- LiMg(NH3)2(BH4)3 (#176): r2SCAN meta-GGA splitting of the top two valence bands 0.02 eV
- WMoSe4 (#187), mobile electrons: HSE06 with spin–orbit coupling largest ratio of power factor to scattering time at 300 K with a thermopower of at least 100 μV/K in magnitude 16 ×10¹⁰ W/(m K² s)
- Cs2Hg(NO3)2 (#12): r2SCAN meta-GGA energy above the convex hull 49 meV per atom, energy of cohesion 3.51 eV per atom, density 4.21 g cm⁻³, formation enthalpy with spin-orbit coupling -0.918 eV per atom
- ZrTiSe4 (#10), Ga_Ti, sublattice concentration 1/4: HISS average DOS within approximately ±0.4 eV of the Fermi level 0.208 states/eV per atom